crystal & space group & method & result \\
\hline
InAlP2 & C2/m & GFN1-xTB (tight binding) & conventional cell volume 148.8 Å³; number of formula units Z 2; volume per atom 18.60 Å³ \\
tetragonal AlGa$_{2}$InP$_{4}$ & I$\bar{4}$2m & PET-OMAD-S (machine-learned potential) & cell volume 342.7 Å³; number of atoms in the cell 16 \\
orthorhombic LiHTe & Pmc2$_{1}$ & DFT-PBEsol & unit cell volume (12 atoms) 267.8 Å³ \\
D019 MoRh3 & P63/mmc & DFT-PBE & unit cell volume 114.3 Å³; number of atoms in the cell 8; volume per atom 14.29 Å³ \\
orthorhombic Cu$_{2}$SrGeSe$_{4}$ & Ama2 & HSEsol & volume of the conventional unit cell (Z = 4) 741.8 Å³; volume per atom 23.18 Å³ \\
Ba$_{2}$ThMn$_{2}$As$_{4}$ & C2/m & hybrid DFT (HSE06) & cell volume (18 atoms) 498.6 Å³ \\
orthorhombic AgLuSrTe$_{3}$ & Cmcm & r2SCAN+rVV10 & volume of the unit cell 715.7 Å³; number of formula units Z 4; volume per atom 29.82 Å³ \\
tetragonal Rh$_{6}$ZrHf$_{3}$Y$_{2}$ & I4mm & DFT (r2SCAN) & volume of the unit cell (24 atoms) 440.0 Å³ \\
orthorhombic TaLu$_{2}$ScO$_{7}$ & Cmcm & SevenNet-l3i5 (machine-learned potential) & conventional cell volume 549.2 Å³; number of atoms in the cell 44 \\
hexagonal GaLa$_{6}$Sb$_{2}$ & P$\bar{6}$2m & DFT (r2SCAN) & unit cell volume 290.2 Å³; number of atoms in the cell 9 \\
tetragonal AuKO & I4/mmm & DFT-PBE & unit cell volume (Z = 8) 547.7 Å³; volume per atom 22.82 Å³ \\
Cu3AsS4 & Pmc21 & PET-OMAD-S (machine-learned potential) & unit cell volume (Z = 2) 284.6 Å³; volume per atom 17.79 Å³ \\